formula & symmetry & system & functional & result \\
\hline
monoclinic IrLaO$_{4}$ & P2$_{1}$/c & - & HSE06 & size of the largest magnetic moment inside any iridium atomic sphere 0.85 Bohr magnetons; size of the largest magnetic moment inside any oxygen atomic sphere 0.32 Bohr magnetons \\
tetragonal CSSc$_{2}$ & I$\bar{4}$2d & - & OFR2 & harmonic average of the effective mass of holes over crystal directions 0.557 mₑ \\
BaAl2O4 & P6322 & +1.5% uniaxial strain along [1-100], other dimensions held & PBEsol & lowest optical-branch frequency at the BZ center (negative for an imaginary mode) 15.94 cm⁻¹ \\
monoclinic BiF$_{5}$Zn & C2/c & - & r2SCAN & V/N 16.3 Å³ per atom \\